* WSe3 in P212121, orthorhombic: r²SCAN+rVV10 cell volume V (64 atoms) 1524 Å³, volume per atom 23.82 Å³
* FeMnTi2 in P4/mmm, tetragonal: DFT-PBEsol cell volume V 50.25 Å³, number of atoms in the cell 4, volume per atom 12.56 Å³
* Li3SbSeS3 in Cm: hybrid DFT (HSE06) cell volume V 361.9 Å³, number of formula units Z 2, volume per atom 22.62 Å³
* TlAgTeO3 in Iba2: r²SCAN+rVV10 cell volume V 833.3 Å³, number of atoms in the cell 48, volume per atom 17.36 Å³